DFT results

ordered CdSe<sub>0.5</sub>S<sub>0.5</sub> [I-42d]; r²SCAN+rVV10 and r²SCAN; highest electromechanical coupling k² in the thickness-shear mode 3.8 %; maximum e<sub>31</sub>,f of a clamped film 0.31 C/m²; highest figure of merit for piezoelectric energy harvesting 1.2 GPa
MoW<sub>4</sub>Ta [P-3m1]; r2SCAN; formation energy from the elements -0.08 eV/atom
BiRb<sub>6</sub>Sb [P-6m2]; HSE06; calculated energy gap 0.45 eV
AuTiP [P2<sub>1</sub>/m], spin-paired calculation; r²SCAN+rVV10; formation energy from the elements -0.85 eV/atom